Computed values

crystal; symmetry; system; functional; remark; result
CuSnAgIn; Pmm2; -; SevenNet-0 (machine-learned potential); without LO-TO splitting; top optical phonon 202 cm-1
KNaGdTaO₅; P4/nmm; point defect S_O (4-fold site), 1/20 substitution; PBEsol; -; substitution energy 3.17 eV
C2H8Co3O10S2; P21/c; -; r2SCAN+rVV10; -; hole mass (along b) 6.3 m_e
P-3m1 HfTe2(0001) on Fm-3m GeTe(110); -; -; r2SCAN+rVV10; -; "shortest distance across 3.56 Å; interface dipole 0.23 eV"
DyMo₆S₈; R3̄; -; r2SCAN; -; "colour CIELAB (L*) 73; colour CIELAB (a*) -1; colour CIELAB (b*) 6; colour CIELAB (C*) 6"
In₃GaN₃Sb; Cm; -; SevenNet-0 (machine-learned potential); -; energy of formation 0.15 eV/atom
c-Na₃PSe₄; -; -; r2SCAN; -; "elastic constant (C11) 40.8 GPa; elastic constant (C12) 14.6 GPa; elastic constant (C44) 3.7 GPa"
Ba2RuRhGe2; P-4m2; -; PBEsol; -; energy of formation -0.59 eV/atom